Simulation summary

| compound | space group | system | theory | remark | result |
|---|---|---|---|---|---|
| O6 Sr3 W1 | P21/c, #14 | holes in the valence band | HSE06 + SOC | The holes are so heavy that they may hop rather than move in bands, which the calculation assumes | absolute Seebeck coefficient S(T = 600 K) at doping level N = 1e+18 cm⁻³ 815 uV/K; absolute Seebeck coefficient S(T = 600 K) at doping level N = 1e+19 cm⁻³ 617 uV/K; absolute Seebeck coefficient S(T = 600 K) at doping level N = 1e+20 cm⁻³ 418 uV/K; absolute Seebeck coefficient S(T = 600 K) at doping level N = 1e+21 cm⁻³ 218 uV/K |
| α-ThCl4 | - | holes in the valence band | HSE06 + SOC | - | absolute Seebeck coefficient S(T = 600 K) at doping level N = 1e+18 cm⁻³ 594 uV/K; absolute Seebeck coefficient S(T = 600 K) at doping level N = 1e+19 cm⁻³ 397 uV/K; absolute Seebeck coefficient S(T = 600 K) at doping level N = 1e+20 cm⁻³ 211 uV/K; absolute Seebeck coefficient S(T = 600 K) at doping level N = 1e+21 cm⁻³ 88 uV/K |
| CsCl-type SrS | - | electrons as charge carriers | HSE06 + SOC | - | absolute Seebeck coefficient S(T = 600 K) at doping level N = 1e+18 cm⁻³ -588 uV/K; absolute Seebeck coefficient S(T = 600 K) at doping level N = 1e+19 cm⁻³ -391 uV/K; absolute Seebeck coefficient S(T = 600 K) at doping level N = 1e+20 cm⁻³ -210 uV/K; absolute Seebeck coefficient S(T = 600 K) at doping level N = 1e+21 cm⁻³ -80 uV/K |
| O8 Sn1 Zr3 | P-43m, #215 | electrons as charge carriers | HSE06 + SOC | - | absolute Seebeck coefficient S(T = 600 K) at doping level N = 1e+18 cm⁻³ -771 uV/K; absolute Seebeck coefficient S(T = 600 K) at doping level N = 1e+19 cm⁻³ -573 uV/K; absolute Seebeck coefficient S(T = 600 K) at doping level N = 1e+20 cm⁻³ -378 uV/K; absolute Seebeck coefficient S(T = 600 K) at doping level N = 1e+21 cm⁻³ -201 uV/K |
| S3 Sb1 Y1 | P21/m, #11 | electrons as charge carriers | r²SCAN + SOC | The undoped crystal's own electrons and holes change the coefficient by 10 μV/K or more up to 10¹⁸ per cm³ at 900 K, and the second set's often at heavier doping and lower temperature too. Those values hang on the gap, and on giving electrons and holes the same relaxation time. r2SCAN usually makes a gap too narrow. HSE06 gives these bands a gap of 1.36 eV | absolute Seebeck coefficient S(T = 600 K) at doping level N = 1e+18 cm⁻³ -647 uV/K; absolute Seebeck coefficient S(T = 600 K) at doping level N = 1e+19 cm⁻³ -448 uV/K; absolute Seebeck coefficient S(T = 600 K) at doping level N = 1e+20 cm⁻³ -250 uV/K; absolute Seebeck coefficient S(T = 600 K) at doping level N = 1e+21 cm⁻³ -58 uV/K |
| Ge1 K1 N1 O1 | Pca21, #29 | holes in the valence band | HSE06 + SOC | - | absolute Seebeck coefficient S(T = 600 K) at doping level N = 1e+18 cm⁻³ 744 uV/K; absolute Seebeck coefficient S(T = 600 K) at doping level N = 1e+19 cm⁻³ 546 uV/K; absolute Seebeck coefficient S(T = 600 K) at doping level N = 1e+20 cm⁻³ 349 uV/K; absolute Seebeck coefficient S(T = 600 K) at doping level N = 1e+21 cm⁻³ 169 uV/K |
| shandite-type Co3InSnS2 | - | electrons as charge carriers | r²SCAN + SOC | The undoped crystal's own electrons and holes change the coefficient by 10 μV/K or more up to 10¹⁹ per cm³ at 300 K, up to 10²⁰ at 600 K and up to 10²¹ at 900 K, and the second set's often at heavier doping and lower temperature too. Those values, of which some even have their sign reversed, hang on the gap, and on giving electrons and holes the same relaxation time. r2SCAN usually makes a gap too narrow. HSE06 gives these bands a gap of 0.62 eV | absolute Seebeck coefficient S(T = 600 K) at doping level N = 1e+18 cm⁻³ 68 uV/K; absolute Seebeck coefficient S(T = 600 K) at doping level N = 1e+19 cm⁻³ 46 uV/K; absolute Seebeck coefficient S(T = 600 K) at doping level N = 1e+20 cm⁻³ -161 uV/K; absolute Seebeck coefficient S(T = 600 K) at doping level N = 1e+21 cm⁻³ -229 uV/K |
| BaCl2·2H2O | P21/c | electrons | r²SCAN + SOC | - | absolute Seebeck coefficient S(T = 600 K) at doping level N = 1e+18 cm⁻³ -470 uV/K; absolute Seebeck coefficient S(T = 600 K) at doping level N = 1e+19 cm⁻³ -276 uV/K; absolute Seebeck coefficient S(T = 600 K) at doping level N = 1e+20 cm⁻³ -108 uV/K |
| cubic CsK2Sb | - | holes in the valence band | r²SCAN + SOC | - | absolute Seebeck coefficient S(T = 600 K) at doping level N = 1e+18 cm⁻³ 733 uV/K; absolute Seebeck coefficient S(T = 600 K) at doping level N = 1e+19 cm⁻³ 535 uV/K; absolute Seebeck coefficient S(T = 600 K) at doping level N = 1e+20 cm⁻³ 337 uV/K; absolute Seebeck coefficient S(T = 600 K) at doping level N = 1e+21 cm⁻³ 144 uV/K |
| Ag1 B1 O2 | C2/c, #15 | holes in the valence band | HSE06 + SOC | - | absolute Seebeck coefficient S(T = 600 K) at doping level N = 1e+18 cm⁻³ 743 uV/K; absolute Seebeck coefficient S(T = 600 K) at doping level N = 1e+19 cm⁻³ 545 uV/K; absolute Seebeck coefficient S(T = 600 K) at doping level N = 1e+20 cm⁻³ 349 uV/K; absolute Seebeck coefficient S(T = 600 K) at doping level N = 1e+21 cm⁻³ 168 uV/K |
| Cd1 Hg4 Se4 Te1 | I-4m2, #119 | holes in the valence band | r²SCAN + SOC | The undoped crystal's own electrons and holes change the coefficient by 10 μV/K or more up to 10¹⁹ per cm³ at 300 K, up to 10²⁰ at 600 K and up to 10²⁰ at 900 K, and the second set's often at heavier doping and lower temperature too. Those values, of which some even have their sign reversed, hang on the gap, and on giving electrons and holes the same relaxation time. r2SCAN can close a real gap | absolute Seebeck coefficient S(T = 600 K) at doping level N = 1e+18 cm⁻³ -64 uV/K; absolute Seebeck coefficient S(T = 600 K) at doping level N = 1e+19 cm⁻³ -23 uV/K; absolute Seebeck coefficient S(T = 600 K) at doping level N = 1e+20 cm⁻³ 155 uV/K; absolute Seebeck coefficient S(T = 600 K) at doping level N = 1e+21 cm⁻³ 74 uV/K |
| Dy2 O2 S1 | P-3m1, #164 | electrons as charge carriers | HSE06 | - | absolute Seebeck coefficient S(T = 600 K) at doping level N = 1e+18 cm⁻³ -590 uV/K; absolute Seebeck coefficient S(T = 600 K) at doping level N = 1e+19 cm⁻³ -392 uV/K; absolute Seebeck coefficient S(T = 600 K) at doping level N = 1e+20 cm⁻³ -206 uV/K; absolute Seebeck coefficient S(T = 600 K) at doping level N = 1e+21 cm⁻³ -77 uV/K |